{"formula": "Sr3AlP3(001) slab", "sg": "Cmce, No. 64", "xc": "r²SCAN+rVV10", "γ_surf [J/m^2]": 0.6}
{"formula": "TaAgS2(10-10) slab", "sg": "P63/mmc, No. 194", "case": "14.2 Å film", "xc": "HISS+SOC", "remark": "doubtful: it includes the strain energy of another functional's geometry", "γ_surf [J/m^2]": 1.1}
{"formula": "Ba2ScO4(100) slab", "sg": "I4/mmm, No. 139", "case": "6.2 Å film", "xc": "MACE-MPA-0 (machine-learned potential)", "γ_surf [J/m^2]": 0.6}
{"formula": "NaCl-type InAs(110) slab", "xc": "r2SCAN", "γ_surf [J/m^2]": 0.5, "measured": "InAs (F-43m): surface energy = 0.43 J/m² (single crystal, (110) face, indentation)"}